Computed values

When Au1 Bi1 Sn2 (#63) is calculated with r²SCAN+rVV10, the convex hull distance ΔE_hull is 74 meV atom⁻¹, the cohesive energy is 3.33 eV/atom, the total DOS at the Fermi energy is 0.36 per eV per atom, the unrenormalized Sommerfeld coefficient γ_0 is 3.36 mJ/(mol K²), the ρ is 9.70 g/cc and the ΔH_f (incl. SOC) is -0.004 eV/atom.
When Cu3 Ga5 Sc2 (#36) is calculated with r2SCAN meta-GGA, the convex hull distance ΔE_hull is 23 meV atom⁻¹, the cohesive energy is 3.82 eV/atom, the total DOS at the Fermi energy is 0.36 per eV per atom, the unrenormalized Sommerfeld coefficient γ_0 is 8.5 mJ/(mol K²) and the ρ is 6.69 g/cc.
When Ca3Ag7Ga2 (R-3m) is calculated with r2SCAN meta-GGA, the convex hull distance ΔE_hull is 67 meV atom⁻¹, the cohesive energy is 2.92 eV/atom, the total DOS at the Fermi energy is 0.44 per eV per atom, the unrenormalized Sommerfeld coefficient γ_0 is 12.5 mJ/(mol K²) and the ρ is 6.73 g/cc.
We ran r2SCAN meta-GGA on Au2 Ba1 In5 (#12) and found that its convex hull distance ΔE_hull is 31 meV atom⁻¹, its cohesive energy is 3.08 eV/atom, its total DOS at the Fermi energy is 0.34 per eV per atom, its unrenormalized Sommerfeld coefficient γ_0 is 6.40 mJ/(mol K²), its ρ is 8.94 g/cc and its ΔH_f (incl. SOC) is -0.480 eV/atom.
We ran r2SCAN meta-GGA on Al9 Ba1 Ca2 (#166) and found that its convex hull distance ΔE_hull is 41 meV atom⁻¹, its cohesive energy is 3.47 eV/atom, its total DOS at the Fermi energy is 0.46 per eV per atom, its unrenormalized Sommerfeld coefficient γ_0 is 13.0 mJ/(mol K²) and its ρ is 2.98 g/cc.
When Au3 Rh1 Sr6 (#14) is calculated with r2SCAN meta-GGA, the convex hull distance ΔE_hull is 38 meV atom⁻¹, the cohesive energy is 3.18 eV/atom, the total DOS at the Fermi energy is 0.46 per eV per atom, the unrenormalized Sommerfeld coefficient γ_0 is 10.9 mJ/(mol K²), the ρ is 5.90 g/cc and the ΔH_f (incl. SOC) is -0.529 eV/atom.
When Co1 Ga1 Tb1 (#62) is calculated with r2SCAN meta-GGA, the convex hull distance ΔE_hull is 100 meV atom⁻¹, the total DOS at the Fermi energy is 0.48 per eV per atom, the unrenormalized Sommerfeld coefficient γ_0 is 3.36 mJ/(mol K²), the ρ is 9.01 g/cc and the total mag. moment w/o 4f contribution is 0.00 μB per formula unit.
We ran r²SCAN+rVV10 on Cs5 Mn2 S6 (#15) and found that its convex hull distance ΔE_hull is 68 meV atom⁻¹, its cohesive energy is 3.45 eV/atom, its total DOS at the Fermi energy is 0.64 per eV per atom, its unrenormalized Sommerfeld coefficient γ_0 is 19.5 mJ/(mol K²) and its ρ is 3.70 g/cc.
When V4C2AsP (P-6m2) is calculated with r2SCAN meta-GGA, the convex hull distance ΔE_hull is 6 meV atom⁻¹, the cohesive energy is 5.72 eV/atom, the total DOS at the Fermi energy is 0.50 per eV per atom, the unrenormalized Sommerfeld coefficient γ_0 is 9.52 mJ/(mol K²) and the ρ is 6.08 g/cc.
When Ba3 Mg3 Sr1 (#65) is calculated with r2SCAN meta-GGA, the convex hull distance ΔE_hull is 66 meV atom⁻¹, the cohesive energy is 1.87 eV/atom, the total DOS at the Fermi energy is 0.76 per eV per atom, the unrenormalized Sommerfeld coefficient γ_0 is 12.46 mJ/(mol K²) and the ρ is 2.96 g/cc.
When WMoSi4 (C2/m) is calculated with r2SCAN meta-GGA, the convex hull distance ΔE_hull is 1 meV atom⁻¹, the cohesive energy is 5.77 eV/atom, the total DOS at the Fermi energy is 0.07 per eV per atom, the unrenormalized Sommerfeld coefficient γ_0 is 0.96 mJ/(mol K²), the ρ is 8.11 g/cc and the ΔH_f (incl. SOC) is -0.379 eV/atom.
We ran r2SCAN meta-GGA on Hf1 Mn2 Na3 S6 (#12) and found that its convex hull distance ΔE_hull is 26 meV atom⁻¹, its cohesive energy is 4.22 eV/atom, its total DOS at the Fermi energy is 0.26 per eV per atom, its unrenormalized Sommerfeld coefficient γ_0 is 7.4 mJ/(mol K²), its ρ is 3.91 g/cc and its ΔH_f (incl. SOC) is -1.402 eV/atom.
We ran r²SCAN+rVV10 on Na3Pa2NpTe6 (C2/m) and found that its convex hull distance ΔE_hull is 13 meV atom⁻¹, its cohesive energy is 4.24 eV/atom, its total DOS at the Fermi energy is 0.34 per eV per atom, its unrenormalized Sommerfeld coefficient γ_0 is 9.7 mJ/(mol K²), its ρ is 6.69 g/cc and its ΔH_f (incl. SOC) is -1.132 eV/atom.
We ran r2SCAN meta-GGA on Ir3 La2 Mg1 Si4 (#115) and found that its convex hull distance ΔE_hull is 73 meV atom⁻¹, its cohesive energy is 5.88 eV/atom, its total DOS at the Fermi energy is 0.54 per eV per atom, its unrenormalized Sommerfeld coefficient γ_0 is 12.8 mJ/(mol K²), its ρ is 8.95 g/cc and its ΔH_f (incl. SOC) is -0.914 eV/atom.
When Bi3 Cl3 Eu1 O4 (#107) is calculated with r²SCAN+rVV10, the convex hull distance ΔE_hull is 11 meV atom⁻¹, the cohesive energy is 4.18 eV/atom, the total DOS at the Fermi energy is 0.40 per eV per atom, the unrenormalized Sommerfeld coefficient γ_0 is 10.4 mJ/(mol K²), the ρ is 7.71 g/cc and the ΔH_f (incl. SOC) is -1.766 eV/atom.
We ran r2SCAN meta-GGA on As3 Li2 O1 Th2 (#129) and found that its convex hull distance ΔE_hull is 36 meV atom⁻¹, its cohesive energy is 5.06 eV/atom, its total DOS at the Fermi energy is 0.14 per eV per atom, its unrenormalized Sommerfeld coefficient γ_0 is 2.64 mJ/(mol K²), its ρ is 7.68 g/cc and its ΔH_f (incl. SOC) is -1.750 eV/atom.